DFT results

Formula & Symmetry & Theory & Cell volume (hexagonal axes) [Å³] & Number of atoms in the cell \\
\hline
Ag$_6$Cu & R-3, rhombohedral & HSE06 & 356.6 & 21 \\